Simulation summary

Crystal; Symmetry; Method; Cell volume V (Z = 1) [Å³]
TlCu4Se3; P4/mmm, no. 123; DFT (PBEsol); 148.4